DFT results

Formula  Symmetry  Theory  Result
Ga2CoZr  I4mm  r²SCAN  largest spin moment within a sphere 0.46 μB; mean spin splitting in the top 1 eV of filled states 0.017 eV; mean spin splitting in the bottom 1 eV of empty states 0.013 eV; largest spin polarisation of a current 9 %; best other order less best altermagnet 0.1 meV per magnetic atom
AlAu3Mn2  Cmmm  r²SCAN  largest spin moment within a sphere 4.22 μB
Pt3PdV12  Pmmm  r²SCAN  largest spin moment within a sphere 0.99 μB
NaCuNpTe3  Cmcm  r²SCAN+rVV10  largest spin moment within a sphere 3.33 μB
Co2Ba2P2N  C2/m  r²SCAN  largest spin moment within a sphere 1.17 μB
SrCa3Co  P21/m  r²SCAN  largest spin moment within a sphere 1.78 μB
Tl4Cu3F10  I4/mmm  r²SCAN+U  largest spin moment within a sphere 0.82 μB
Pt5FeP  P4/mmm  r²SCAN  largest spin moment within a sphere 3.69 μB